Calculated properties

Within r²SCAN with HSE06 band edges, interstitial H in α-PbO2-type GeO2 [Pbcn] (in the growth that favours it most) is found to have a charge-state +1 formation energy (EF at the VB maximum) of -2.09 eV and a charge-state 0 formation energy (EF at the VB maximum) of 1.87 eV.
Within r²SCAN+SOC, conduction electrons in melilite-type Ba₂ZnGe₂OS₆ is found to have a maximum PF/τ at 300 K with a Seebeck coefficient of at least 100 μV/K in magnitude of 2.2 ×10¹⁰ W/(m K² s), a maximum PF/τ at 600 K with a Seebeck coefficient of at least 100 μV/K in magnitude of 6.6 ×10¹⁰ W/(m K² s) and a maximum PF/τ at 900 K with a Seebeck coefficient of at least 100 μV/K in magnitude of 17 ×10¹⁰ W/(m K² s).
A Sb_Sn center in Ca₂PtSnO₆ [P2₁/c] was studied in hybrid DFT (HSE06), where its (+/0) defect level above the top of the valence band equals 2.30 eV and its (+/0) defect level below the bottom of the conduction band equals 0.45 eV.
Within DFT (r2SCAN), Ag₃Sn [I4/mmm] is found to have a ħΩ_p of 7.1 eV, a root mean square electron velocity on the Fermi surface of 1.06 ×10⁶ m/s, a spin-summed Fermi-level DOS of 0.32 per eV per atom, an EPC constant λ of 0.44, a transport EPC parameter of 0.46 and a phonon energy at which the cumulative transport electron-phonon coupling reaches half its total of 8.7 meV.
a (100)-oriented Sr₃Hf₂O₇ surface [Cmcm] was studied in DFT (r2SCAN), where its surface energy per unit area equals 0.79 J/m^2.
Within r²SCAN with HSE06 band edges, the vanadium self-interstitial in Bi₄V₂O₁₁ [P-1] (remark: further charges may be stable) is found to have a (5+/4+) defect level above the top of the valence band of 2.16 eV.
Within HSEsol, rock salt GeSe [Fm-3m] is found to have an enthalpy of formation of -0.18 eV per atom. In the lab, GeSe (Pnma) shows a formation enthalpy of -50.3 kJ/mol (298.15 K, fluorine combustion calorimetry).
Ti₄CoPd₃ [P4/mmm] was studied in DFT (r2SCAN), where its Ti 3d orbital occupancy per atom equals 2.9, its occupied Ti 3d band centre relative to EF equals -1.99 eV, its Co 3d orbital occupancy per atom equals 7.8, its occupied Co 3d band centre relative to EF equals -2.69 eV, its Pd 4d orbital occupancy per atom equals 9.2 and its occupied Pd 4d band centre relative to EF equals -3.88 eV.
Within DFT-LDA, a thin (110)-oriented layer of Cs₂Ga₂As₂O (thickness t ≈ 8 Å (ordered-cell indices)) is found to have an ionization energy of 3.30 eV.
cubic La₂O₃ [Ia-3] was studied in DD-PBE0, where its theoretical largest gap near EF equals 5.528 eV and its theoretical gap between the highest occupied and lowest unoccupied levels equals 5.528 eV. Experimentally, La2O3 (C-form, Ia-3) has an optical gap of 5.6 eV (film, onset of strong absorption, UV absorption edge).
Within DFT (r2SCAN), K2IrH2F8 [P21/c] is found to have a theoretical minimum direct band gap of 0.82 eV.
ScTi₂Al₃ [Imma] was studied in DFT (r2SCAN), where its zz component of the Sc electric-field-gradient tensor in its principal axis system equals -0.30 ×10²¹ V/m², its EFG asymmetry (Sc) equals 0.26, its modulus of the scandium nuclear quadrupole coupling e²Qq/h equals 1.59 MHz and its highest NQR transition frequency for Sc equals 0.338 MHz.